Computed values

Compound; Space group; Method; Magnetic moment [μB per formula unit]
NiCo3Mn2Ta2Sb4; C2; DFT-r2SCAN; 9.0